Calculated properties

| compound | space group | functional | hyperbolic window width [eV] | ⟨ε2^inter⟩ (800–2500 nm) |
|---|---|---|---|---|
| Ca₂Pd₄Zn₃ | Cmce, no. 64 | r²SCAN | 0.00 | 49 |
| SrCa₈Rh₂ | C2/m, no. 12 | r²SCAN | 0.00 | 30 |
| LiSc2Mg5 | I4/mmm | r²SCAN | 0.00 | 28 |
| Mg₄Pd₃Pt | R3̄m, no. 166 | r²SCAN | 0.00 | 25 |